Simulation summary

## ZrOs on AlGaN2(0001)
r²SCAN with HSE06 band edges results
remark: this method failed its lab check
n-type Schottky barrier: 1.39 eV
p-type Schottky barrier: 2.79 eV